First-principles data

r2SCAN with HSE06 band edges run on 2H-CuInO2 (P63/mmc), Mg on In's site, in the growth that favours it most (remark: further charges may be stable) finished: charge-state -1 formation energy (E_F at the VB maximum) = 1.21 eV
r2SCAN with HSE06 band edges run on tetragonal scheelite BVO (I4_1/a, #88), Pb incorporated on the Bi sublattice (Pb(Bi)), optimal growth conditions for forming the defect finished: charge-state +1 formation energy (E_F at the VB maximum) = 0.22 eV, charge-state 0 formation energy (E_F at the VB maximum) = 1.27 eV, charge-state -1 formation energy (E_F at the VB maximum) = 2.06 eV
r2SCAN+rVV10 with HSE06 band edges run on BaMgTe2 (Pnma, #62), N incorporated on the Te sublattice (NTe), growth environment most conducive to this defect, lattice site 4c (0.13, 0.25, 0.75) finished: charge-state +1 formation energy (E_F at the VB maximum) = 2.66 eV, charge-state 0 formation energy (E_F at the VB maximum) = 2.79 eV, charge-state -1 formation energy (E_F at the VB maximum) = 3.21 eV
r2SCAN with HSE06 band edges run on Ca2Mg2GeSi (P4mm, #99), N incorporated on the Ge sublattice (NGe), optimal growth conditions for forming the defect finished: charge-state +1 formation energy (E_F at the VB maximum) = 1.41 eV, charge-state 0 formation energy (E_F at the VB maximum) = 1.77 eV
r2SCAN+rVV10 with HSE06 band edges run on chalcopyrite cadmium germanium arsenide (I-42d, #122), Al incorporated on the Ge sublattice (AlGe), optimal growth conditions for forming the defect finished: charge-state 0 formation energy (E_F at the VB maximum) = 0.53 eV, charge-state -1 formation energy (E_F at the VB maximum) = 0.54 eV
r2SCAN with HSE06 band edges run on Zn2SeS (P3m1), interstitial H, in the growth that favours it most finished: charge-state +1 formation energy (E_F at the VB maximum) = 0.74 eV, charge-state -1 formation energy (E_F at the VB maximum) = 4.04 eV
r2SCAN with HSE06 band edges run on wurtzite-stannite copper cadmium germanium sulfide (Pmn2_1, #31), Sb incorporated on the Ge sublattice (SbGe), optimal growth conditions for forming the defect finished: charge-state +1 formation energy (E_F at the VB maximum) = 0.49 eV, charge-state 0 formation energy (E_F at the VB maximum) = 1.40 eV, charge-state -1 formation energy (E_F at the VB maximum) = 2.80 eV
r2SCAN with HSE06 band edges run on Cu6TaNbSe8 (F-43m, #216), Cu vacancy (VCu), optimal growth conditions for forming the defect finished: charge-state -1 formation energy (E_F at the VB maximum) = 1.26 eV
r2SCAN with HSE06 band edges run on CuScHfS4 (Imma, #74), Cu vacancy (VCu), optimal growth conditions for forming the defect finished: charge-state 0 formation energy (E_F at the VB maximum) = 0.73 eV, charge-state -1 formation energy (E_F at the VB maximum) = 0.74 eV
r2SCAN+rVV10 with HSE06 band edges run on MgHg2Se3 (Imm2), F on Se's site, site 2b at 0 0.5 0.27, in the growth that favours it most finished: charge-state +1 formation energy (E_F at the VB maximum) = 0.30 eV, charge-state 0 formation energy (E_F at the VB maximum) = 1.26 eV, charge-state -1 formation energy (E_F at the VB maximum) = 2.59 eV
r2SCAN with HSE06 band edges run on Cu2ScGaO4 (P-3m1), F on O's site, site 2d at 1/3 2/3 0.09, in the growth that favours it most finished: charge-state +1 formation energy (E_F at the VB maximum) = 0.48 eV, charge-state 0 formation energy (E_F at the VB maximum) = 2.94 eV
r2SCAN with HSE06 band edges run on beta-digallium triselenide (Cc, #9), Zn incorporated on the Ga sublattice (ZnGa), Wyckoff site 4a, (x, y, z) = (0, 0.09, 0), atomic chemical potentials minimizing the defect formation energy (remark: further charges may be stable) finished: charge-state 0 formation energy (E_F at the VB maximum) = 0.79 eV, charge-state -1 formation energy (E_F at the VB maximum) = 1.32 eV
r2SCAN+rVV10 with HSE06 band edges run on Tl2HfSe3 (P2_1/m, #11), H at an interstitial site (H(i)), optimal growth conditions for forming the defect finished: charge-state +1 formation energy (E_F at the VB maximum) = 1.10 eV, charge-state -1 formation energy (E_F at the VB maximum) = 1.96 eV
r2SCAN with HSE06 band edges run on lithium orthothioborate (Li3BS3) (Pnma, #62), Li vacancy (VLi), defect on 8d at 0.17, 0.51, 0.6, under the growth conditions where it forms most easily (remark: further charges may be stable) finished: charge-state 0 formation energy (E_F at the VB maximum) = 0.85 eV, charge-state -1 formation energy (E_F at the VB maximum) = 2.25 eV
r2SCAN with HSE06 band edges run on CuHg2GaS4 (I-4, #82), N incorporated on the S sublattice (NS), optimal growth conditions for forming the defect finished: charge-state +1 formation energy (E_F at the VB maximum) = 4.06 eV, charge-state 0 formation energy (E_F at the VB maximum) = 3.86 eV, charge-state -1 formation energy (E_F at the VB maximum) = 3.88 eV
r2SCAN+rVV10 with HSE06 band edges run on W3Se4S2 (P-6m2), Se on W's site, site 2h at 1/3 2/3 0.32, in the growth that favours it most (remark: further charges may be stable; The perfect crystal gains by a distortion that a defect or a carrier set off in another calculation, so it is probably unstable at 0 K, and these numbers are for the undistorted form) finished: charge-state 0 formation energy (E_F at the VB maximum) = 3.42 eV, charge-state -1 formation energy (E_F at the VB maximum) = 4.42 eV, charge-state -2 formation energy (E_F at the VB maximum) = 5.61 eV
r2SCAN with HSE06 band edges run on ordered Zr0.5Ti0.5O2 (P2/c, #13), O vacancy (VO), 4g (0.24, 0.08, 0.59), in the defect's most favourable growth limit (remark: further charges may be stable) finished: charge-state +2 formation energy (E_F at the VB maximum) = -5.65 eV, charge-state +1 formation energy (E_F at the VB maximum) = -1.97 eV, charge-state 0 formation energy (E_F at the VB maximum) = 2.03 eV
r2SCAN+rVV10 with HSE06 band edges run on Cu2HgSnTe2Se2 (C2, #5), F incorporated on the Te sublattice (FTe), optimal growth conditions for forming the defect (remark: further charges may be stable) finished: charge-state +1 formation energy (E_F at the VB maximum) = 1.17 eV, charge-state -1 formation energy (E_F at the VB maximum) = 2.12 eV
r2SCAN with HSE06 band edges run on Tl3BS3 (P2_1/m, #11), B vacancy (VB), optimal growth conditions for forming the defect finished: charge-state +2 formation energy (E_F at the VB maximum) = -0.11 eV, charge-state +1 formation energy (E_F at the VB maximum) = -0.17 eV, charge-state 0 formation energy (E_F at the VB maximum) = 1.10 eV, charge-state -1 formation energy (E_F at the VB maximum) = 1.39 eV, charge-state -3 formation energy (E_F at the VB maximum) = 3.56 eV
r2SCAN with HSE06 band edges run on SrVO2(SeO3)F (Pbca, #61), N incorporated on the O sublattice (N(O)), growth environment most conducive to this defect, lattice site 8c (0.23, 0.04, 0.06) (remark: further charges may be stable) finished: charge-state +3 formation energy (E_F at the VB maximum) = 0.30 eV, charge-state +2 formation energy (E_F at the VB maximum) = 1.26 eV, charge-state +1 formation energy (E_F at the VB maximum) = 2.22 eV, charge-state 0 formation energy (E_F at the VB maximum) = 4.20 eV, charge-state -1 formation energy (E_F at the VB maximum) = 6.37 eV
r2SCAN+rVV10 with HSE06 band edges run on Nb2Se9 (P-1, #2), Se vacancy (VSe), 2i site at (0.23, 0.43, 0.09), under the growth conditions most favorable for the defect (remark: further charges may be stable; From another starting structure this defect rearranged the whole cell, so a lower form exists, its energies are upper limits, and its levels may be wrong) finished: charge-state +2 formation energy (E_F at the VB maximum) = 0.24 eV, charge-state +1 formation energy (E_F at the VB maximum) = 0.26 eV, charge-state 0 formation energy (E_F at the VB maximum) = 0.70 eV, charge-state -1 formation energy (E_F at the VB maximum) = 1.76 eV, charge-state -2 formation energy (E_F at the VB maximum) = 2.66 eV
r2SCAN+rVV10 with HSE06 band edges run on ordered BaSe0.8S0.2 (Immm, #71), Fe incorporated on the Ba sublattice (FeBa), 4i site at (0, 0, 0.4), under the growth conditions most favorable for the defect finished: charge-state +4 formation energy (E_F at the VB maximum) = 0.52 eV, charge-state +3 formation energy (E_F at the VB maximum) = 0.87 eV, charge-state +2 formation energy (E_F at the VB maximum) = 0.91 eV, charge-state +1 formation energy (E_F at the VB maximum) = 0.94 eV, charge-state 0 formation energy (E_F at the VB maximum) = 1.84 eV, charge-state -1 formation energy (E_F at the VB maximum) = 4.36 eV
r2SCAN with HSE06 band edges run on Mg3ZnO4 (P-43m), Al on Mg's site, in the growth that favours it most (remark: further charges may be stable) finished: charge-state +1 formation energy (E_F at the VB maximum) = -3.32 eV, charge-state 0 formation energy (E_F at the VB maximum) = 1.01 eV
r2SCAN with HSE06 band edges run on RhGeTe (Pbca, #61), Br incorporated on the Te sublattice (BrTe), optimal growth conditions for forming the defect (remark: further charges may be stable) finished: charge-state +1 formation energy (E_F at the VB maximum) = 0.56 eV, charge-state 0 formation energy (E_F at the VB maximum) = 1.21 eV